## Al3AuGe2Mg3 (space group P-62m, hexagonal)
DFT-r2SCAN results
unit cell volume (9 atoms): 161.1 Å³